Simulation summary

Q: What does r2SCAN give for LaAlGe (space group I41md)?
A: The unit cell volume is 282.9 Å³ and the number of formula units Z is 4.

Task: estimate the PBE result for ZrSi2CGe2 (space group Imm2).
Answer: unit cell volume 229.5 Å³, number of formula units Z 2 and volume per atom 19.13 Å³

Task: estimate the r2SCAN result for manganese iron germanide (Mn$_2$Fe$_3$Ge$_3$) (space group Cmcm).
Answer: unit cell volume (32 atoms) 425.3 Å³

Task: estimate the PBEsol result for NaLiNb2O6 (space group R3).
Answer: unit cell volume (hexagonal axes) 340.7 Å³ and number of formula units Z 3

Q: What does r2SCAN give for C$_3$Mo$_2$N$_2$Ti$_3$ (space group R$\bar{3}$m)?
A: The unit cell volume (hexagonal axes, 60 atoms) is 593.4 Å³.

Q: What does r2SCAN give for intermetallic MgIr$_2$Al (space group Fm$\bar{3}$m)?
A: The unit cell volume is 222.2 Å³ and the number of atoms in the cell is 16.

Q: What does r²SCAN+rVV10 give for hafnium bromide (HfBr$_3$) (space group P6$_3$/mcm)?
A: The unit cell volume (Z = 2) is 238.6 Å³.

Task: estimate the rev-vdW-DF2 result for MoSSe$_3$W (space group P2$_1$/m).
Answer: unit cell volume (12 atoms) 239.5 Å³ and volume per atom 19.96 Å³

Q: What does PET-MAD-S 1.6 (machine-learned potential) give for Li2CaAsP (space group I4mm)?
A: The unit cell volume (10 atoms) is 180.7 Å³.

Q: What does r2SCAN give for LuPaPt2 (space group Pmc21)?
A: The unit cell volume is 171.1 Å³ and the number of atoms in the cell is 8.

Q: What does r2SCAN give for rutile F$_2$Zn?
A: The unit cell volume (Z = 2) is 69.18 Å³.

Q: What does r2SCAN give for AsGaSZn (space group R3m)?
A: The unit cell volume (hexagonal axes, 12 atoms) is 255.2 Å³.

Task: estimate the LDA result for intermetallic Zr$_2$CoNiBi$_2$ (space group P$\bar{4}$m2).
Answer: unit cell volume 115.0 Å³ and number of formula units Z 1

Q: What does PBEsol give for intermetallic PdNiAu$_2$Sn$_4$ (space group P$\bar{3}$m1)?
A: The unit cell volume (8 atoms) is 160.4 Å³.

Q: What does PBEsol give for Li3MnPt4Sn4 (space group P-43m) (remark: not the ground state)?
A: The unit cell volume (12 atoms) is 231.5 Å³.

Q: What does r²SCAN+rVV10 give for O$_8$PbSiSn$_2$ (space group C2/m)?
A: The unit cell volume (24 atoms) is 269.5 Å³.

Task: estimate the PBE result for scandium gallium oxide (ScGaO$_3$) (space group P6$_3$/mmc).
Answer: unit cell volume (10 atoms) 113.8 Å³ and volume per atom 11.38 Å³

Task: estimate the r²SCAN+U result for FeO$_6$SbSr$_2$ (space group P$\bar{1}$).
Answer: unit cell volume 124.8 Å³ and number of atoms in the cell 10

Task: estimate the r2SCAN result for potassium mercury zinc hydride (K$_2$HgZnH$_4$) (space group I$\bar{4}$2m).
Answer: unit cell volume 318.1 Å³ and number of formula units Z 2

Q: What does PBEsol give for intermetallic WV$_4$Al (space group F$\bar{4}$3m)?
A: The unit cell volume is 329.2 Å³ and the number of atoms in the cell is 24.

Q: What does r2SCAN give for hexagonal BaTiS3 (space group P63/mmc)?
A: The unit cell volume (Z = 2) is 232.6 Å³.

Task: estimate the r2SCAN result for calcium rhodium silicide (Ca$_2$RhSi$_2$) (space group C2/m).
Answer: unit cell volume (Z = 4) 410.8 Å³ and volume per atom 20.54 Å³

Q: What does r²SCAN+U+rVV10 give for cesium yttrium titanium oxide (Cs$_2$Y$_2$Ti$_3$O$_{10}$) (space group P$\bar{1}$)?
A: The unit cell volume (Z = 4) is 948.6 Å³.

Q: What does r²SCAN+rVV10 give for Pt2S2SeTe (space group P3m1)?
A: The unit cell volume is 250.0 Å³ and the number of formula units Z is 2.

Task: estimate the r2SCAN result for copper gold silicide (Cu$_2$AuSi) (space group Pmm2).
Answer: unit cell volume 54.40 Å³, number of atoms in the cell 4 and volume per atom 13.60 Å³

Task: estimate the r2SCAN result for intermetallic YHfIn$_2$ (space group P4/mmm).
Answer: unit cell volume 95.67 Å³, number of atoms in the cell 4 and volume per atom 23.92 Å³

Q: What does HSE06+D3 give for FGa$_8$HN$_8$O$_3$Zn$_3$ (space group Cmc2$_1$)?
A: The unit cell volume is 1076 Å³ and the number of formula units Z is 4.

Q: What does r2SCAN give for tantalum nitride (Ta$_5$N$_3$) (space group Cm)?
A: The unit cell volume (112 atoms) is 1439 Å³.

Task: estimate the rev-vdW-DF2 result for MoS2 (space group P-62c).
Answer: unit cell volume 1457 Å³, number of atoms in the cell 78 and volume per atom 18.68 Å³

Q: What does TM give for Y3InN2 (space group P63/mmc)?
A: The unit cell volume is 225.0 Å³ and the number of formula units Z is 2.

Task: estimate the PBEsol result for indium sulfide (InS) (space group Fm$\bar{3}$m).
Answer: unit cell volume (8 atoms) 178.0 Å³

Task: estimate the r2SCAN result for CdCu$_2$Se$_2$SiTe$_2$ (space group C2).
Answer: unit cell volume 401.6 Å³, number of atoms in the cell 16 and volume per atom 25.10 Å³